Simulation summary

DFT (PBE) gives Bi2FeAlO6 (R3) a volume of the conventional unit cell (hexagonal axes, Z = 3) of 368.1 Å³.
r2SCAN meta-GGA gives RuNi2Cu2 (R-3m) a cell volume V (hexagonal axes) of 174.0 Å³ and a number of formula units Z of 3.